First-principles data

| crystal | space group | functional | remark | result |
|---|---|---|---|---|
| SiS | Pnma | r2SCAN+D4 | - | volume of the conventional unit cell (Z = 4) 178.3 Å³; volume per atom 22.29 Å³ |
| NiIn₂GeO₆ | P1 | r2SCAN+U | - | cell volume 457.6 Å³; number of atoms in the cell 40 |
| SmVO₄ | Ia-3d | DFT (r2SCAN) | - | cell volume (Z = 24) 1986 Å³; volume per atom 13.79 Å³ |
| YGaAl₂ | P4/mmm | r2SCAN+rVV10 | - | unit cell volume (4 atoms) 75.55 Å³ |
| WPd3 | P4/mmm | BEEF-vdW | - | unit cell volume 62.67 Å³; number of atoms in the cell 4; volume per atom 15.67 Å³ |
| NaCr3O8 | P21/c | r2SCAN+U | - | unit-cell volume 314.2 Å³; number of formula units Z 2; volume per atom 13.09 Å³ |
| NaHgSe | C2/m | MACE-MPA-0 (machine-learned potential) | doubtful: it relaxed to a cell whose proportions differ from the given one's by over 8% | volume of the conventional unit cell (12 atoms) 389.3 Å³ |
| Nb₃NiB₇ | Cmcm | DFT (r2SCAN) | - | unit cell volume 401.7 Å³; number of atoms in the cell 44 |
| Zr₃Pd₃PtAs₄ | Cm | DFT (PBEsol) | - | cell volume V 439.5 Å³; number of atoms in the cell 22 |
| Ni₂Al₂Si | P3m1 | DFT (r2SCAN) | - | unit cell volume 64.50 Å³; number of formula units Z 1 |
| C₂BrNO | P-1 | rVV10 | - | volume of the unit cell 183.9 Å³; number of formula units Z 2 |
| CdCl₂ | R-3m | r2SCAN0 | - | conventional cell volume (hexagonal axes, Z = 3) 236.1 Å³ |
| In₂Ga₂AlAs₅ | I-4m2 | MS1 | - | conventional cell volume (20 atoms) 505.4 Å³ |
| TiCo6Al5 | Cmmm | DFT (r2SCAN) | - | volume of the unit cell 276.4 Å³; number of atoms in the cell 24 |
| LuSbO4 | P2/c | DFT (PBEsol) | - | unit cell volume (12 atoms) 147.9 Å³ |
| Y₃Co₂Sn₄ | C2/m | DFT (r2SCAN) | - | conventional cell volume (Z = 2) 410.8 Å³ |
| ThNiSi | I41md | r2SCAN+rVV10 | - | conventional cell volume 230.8 Å³; number of formula units Z 4 |
| Co₂NiCu | P-6m2 | MACE-MPA-0 (machine-learned potential) | - | conventional cell volume 44.65 Å³; number of formula units Z 1 |
| cristobalite-type AlPO4 | I-4 | DFT (r2SCAN) | - | unit cell volume (Z = 2) 185.3 Å³ |
| HfFeSe | F-43m | PET-OMAD-S (machine-learned potential) | - | cell volume (Z = 4) 190.3 Å³; volume per atom 15.86 Å³ |
| Cs₆PtPb₈ | R-3 | r2SCAN+rVV10 | - | unit cell volume (hexagonal axes) 2052 Å³; number of formula units Z 3; volume per atom 45.59 Å³ |
| Y₂Zn₂Cd | P4/mbm | HSEsol | - | unit-cell volume (10 atoms) 223.0 Å³ |
| W₂AuPd₃ | Pmm2 | HSE03 | - | conventional cell volume (6 atoms) 90.79 Å³ |
| Al4NPAs2 | Cm | MACE-MPA-0 (machine-learned potential) | - | volume of the unit cell 301.0 Å³; number of formula units Z 2; volume per atom 18.81 Å³ |
| CdIn₂SiO₆ | R-3 | PET-MAD-S 1.6 (machine-learned potential) | - | volume of the conventional unit cell (hexagonal axes, 30 atoms) 341.6 Å³; volume per atom 11.39 Å³ |
| NaSbTeSe | P2₁2₁2₁ | r2SCAN+rVV10 | - | unit cell volume (Z = 4) 464.2 Å³ |
| Sn3PbSi2 | Imm2 | optB88-vdW | - | unit cell volume (12 atoms) 382.0 Å³ |
| Y₃MgN | Cmmm | DFT (r2SCAN) | - | volume of the unit cell (20 atoms) 470.2 Å³ |
| CsLuTe₂ | R-3m | r2SCAN+D3(BJ) | - | unit cell volume (hexagonal axes, Z = 3) 450.7 Å³ |
| Ag₂GaBTe₃Se | P1 | DFT (r2SCAN) | - | cell volume V 208.1 Å³; number of atoms in the cell 8 |
| Ba₃SrIn | Pmma | DFT (r2SCAN) | - | cell volume V (Z = 2) 532.1 Å³ |
| KLiO | P4/nmm | DFT (r2SCAN) | - | unit-cell volume 77.64 Å³; number of formula units Z 2 |